Simulation summary

## CsCd2Sb2 (I4/mmm)
r2SCAN+rVV10 results
mass per unit volume: 5.91 g cm⁻³
energy relative to the most stable decomposition products: 27 meV/atom
cohesion energy: 2.15 eV atom⁻¹
density of states at the Fermi energy: 0.33 per eV per atom

## CoPRu (P4/nmm)
DFT-r2SCAN results
mass per unit volume: 8.93 g cm⁻³
energy relative to the most stable decomposition products: 34 meV/atom
cohesion energy: 5.26 eV atom⁻¹
density of states at the Fermi energy: 0.29 per eV per atom